First-principles data

| Crystal | Theory | Result |
|---|---|---|
| WC(10-10) (P-6m2)/GeTe(11-20) (R3m) | r²SCAN+rVV10 | closest atomic contact across the interface 2.00 Å; interface dipole potential 0.796 eV |
| Ti2GaC(0001) (P63/mmc)/K3Bi(0001) (P63/mmc) | r²SCAN+rVV10 | closest atomic contact across the interface 2.71 Å; interface dipole potential 2.61 eV |
| Pm-3m MgAg(100) on I41/amd ZrSiO4(110) | r²SCAN+rVV10 | closest atomic contact across the interface 1.99 Å; interface dipole potential -0.505 eV |
| ZnO(10-10) (P63mc)/SiO2(110) (I-42d) | r²SCAN+rVV10 | closest atomic contact across the interface 1.64 Å |
| VN(100) (Fm-3m)/BiOI(001) (P4/nmm) | r²SCAN+rVV10 | closest atomic contact across the interface 3.13 Å; interface dipole potential -0.495 eV |
| V(100) (Im-3m)/BaZrO3(100) (Pm-3m) | r²SCAN+rVV10 | closest atomic contact across the interface 2.00 Å; interface dipole potential 1.00 eV |
| ScSi(001) (Cmcm)/HfO2(111) (P21/c), coincidence cell 2 | r²SCAN+rVV10 | closest atomic contact across the interface 1.78 Å; interface dipole potential 0.343 eV |
| Nb(110) (Im-3m)/Cd2GeAs4(001) (Pnma), coincidence cell 3 | r²SCAN+rVV10 | closest atomic contact across the interface 2.53 Å; interface dipole potential 0.0369 eV |